Formula, Symmetry, Method, Result
Mo1 Pt1, P4/mmm, optB88-vdW, lowest optical phonon frequency at Γ (imaginary shown as negative) 125.0 cm⁻¹
Nb1 P4, C2/c, PBEsol, lowest optical phonon frequency at Γ (imaginary shown as negative) 125.0 cm⁻¹; electron-phonon coupling strength λ 0.336; mean free path of electrons at 300 K 8.032 nm